First-principles data

With MACE-MPA-0 (machine-learned potential), we obtain for Pb1 Pd9 Sn2 [P-3m1] a unit cell volume (12 atoms) of 203.7 Å³.
Calculations on Cd2 Hg2 S3 Te1 [Pc] with PET-OMat-S (machine-learned potential) yield a unit cell volume of 461.6 Å³ and a number of atoms in the cell of 16.
With DFT-r2SCAN, we obtain for Ga1 Mn2 Ni2 [I4mm] a unit cell volume of 127.6 Å³, a number of formula units Z of 2 and a volume per atom of 12.76 Å³.
With DFT-r2SCAN, we obtain for Sr2YbMgSi2O8 [P21/c] a unit cell volume (56 atoms) of 698.3 Å³.
Calculations on Se1 V1 [P6_3/mmc] with DFT-PBEsol (remark: not the ground state) yield a unit cell volume (4 atoms) of 66.56 Å³ and a volume per atom of 16.64 Å³.
Calculations on Ba4Ca3MgGe4 [Pm] with DFT-r2SCAN yield a unit cell volume of 385.6 Å³, a number of atoms in the cell of 12 and a volume per atom of 32.13 Å³.
With rev-vdW-DF2, we obtain for C1 Hf1 N1 Nb1 [P3m1] a unit cell volume of 45.41 Å³ and a number of formula units Z of 1.
Calculations on TiPtPd2 [P4/mmm] with DFT (LDA) yield a unit cell volume (Z = 1) of 56.90 Å³.
With DFT-r2SCAN, we obtain for Cs2Ir5O10 [P-1] a unit cell volume of 292.1 Å³ and a number of formula units Z of 1.
Calculations on Hf1 Se4 Sr2 [Pbam] with DFT-PBEsol yield a unit cell volume of 382.0 Å³ and a number of formula units Z of 2.
With DFT (LDA), we obtain for C2 In1 K1 O6 [R-3] a unit cell volume (hexagonal axes) of 375.7 Å³ and a number of atoms in the cell of 30.
With r2SCAN+U, we obtain for MgV5O10 [P1] a unit cell volume (16 atoms) of 176.0 Å³.
Calculations on Y4AsS3 [I4/mmm] with DFT-r2SCAN yield a unit cell volume of 352.5 Å³, a number of formula units Z of 2 and a volume per atom of 22.03 Å³.
With DFT-r2SCAN, we obtain for La1 Mn4 Sn4 Y2 [Immm] a unit cell volume (22 atoms) of 517.6 Å³.
With DFT-r2SCAN, we obtain for Ni2 Ti3 Zr1 [C2/m] a unit cell volume (24 atoms) of 375.1 Å³.
With PBE+D3(BJ), we obtain for BiSb3Se4Te2 [Pm] a unit cell volume of 284.8 Å³ and a number of formula units Z of 1.
Calculations on MnO [I4cm] with r2SCAN+U yield a unit cell volume (Z = 8) of 238.4 Å³.
Calculations on ScZrRuPt [F-43m] with MS2 yield a unit cell volume (16 atoms) of 277.3 Å³.
Calculations on Ga2AlSb3 [P63mc] with PET-OMat-S (machine-learned potential) yield a unit cell volume of 361.3 Å³ and a number of formula units Z of 2.
Calculations on C2 Th1 [I4/mmm] with DFT-PBEsol yield a unit cell volume of 89.46 Å³, a number of atoms in the cell of 6 and a volume per atom of 14.91 Å³.
Calculations on In [I4_1/amd] with DFT-PBE yield a unit cell volume of 113.6 Å³ and a number of atoms in the cell of 4.
Calculations on Cr1 Li1 O2 [Fd-3m] with PBE+U yield a unit cell volume of 576.6 Å³ and a number of formula units Z of 16.
Calculations on As6 Cs2 Na15 Rb1 [P31m] with PET-OMAD-S+D3(BJ) (machine-learned potential) yield a unit cell volume of 644.6 Å³, a number of atoms in the cell of 24 and a volume per atom of 26.86 Å³.
Calculations on Pt1 Sn4 Te10 [P-3m1] with rev-vdW-DF2 yield a unit cell volume (Z = 1) of 446.7 Å³.
With PBE+U, we obtain for EuCo9P4 [I4/mcm] a unit cell volume of 673.1 Å³ and a number of atoms in the cell of 56.
Calculations on Pd1 Pt1 Te4 [P2_1/c] with PET-MAD-S 1.6+D3(BJ) (machine-learned potential) yield a unit cell volume of 293.5 Å³ and a number of formula units Z of 2.
With Tersoff (force field), we obtain for wurtzite ZnO [P6_3mc] a unit cell volume (4 atoms) of 47.17 Å³.
Calculations on Zn2CdSb2P4 [P-42m] with SevenNet-0 (machine-learned potential) yield a unit cell volume (Z = 1) of 219.1 Å³.
Calculations on N5 Sc2 Ta1 Zr1 [C2/m] with DFT-r2SCAN yield a unit cell volume (Z = 4) of 456.8 Å³ and a volume per atom of 12.69 Å³.
With vdW-DF3-opt1, we obtain for Zr2In [P63/mmc] a unit cell volume of 130.4 Å³ and a number of atoms in the cell of 6.
Calculations on Ir6 Mn1 Re1 [P4/mmm] with DFT-r2SCAN yield a unit cell volume of 113.2 Å³ and a number of atoms in the cell of 8.
With DFT-r2SCAN, we obtain for Na3 O4 V1 [Pnma] a unit cell volume of 474.2 Å³ and a number of formula units Z of 4.